Simulation summary

Zr2Rh4FeNi (#65)
functional: r²SCAN
remark: another spin order may be lower
total spin moment: 4.86 μB/formula unit

Zr4MnP (#124)
functional: PBE
total spin moment: 0.00 μB/formula unit

MnGe (manganese monogermanide) (#221)
functional: LDA
remark: another spin order may be lower
total spin moment: 0.71 μB/formula unit

CaSc2FeS6 (#148)
functional: r²SCAN
remark: doubtful; another spin order may be lower
total spin moment: 3.03 μB/formula unit